TlS$_3$Cl in #160 by r²SCAN → volume of the unit cell (hexagonal axes) 452.2 Å³, number of formula units Z 3
SrRhSiN in #129 by r²SCAN → volume of the unit cell (Z = 2) 134.7 Å³
HfSi$_4$C$_5$ in #156 by SevenNet-0 (machine-learned potential) → volume of the unit cell (10 atoms) 114.6 Å³
Fe$_5$B$_6$ in #65 by r²SCAN → volume of the unit cell 172.7 Å³, number of atoms in the cell 22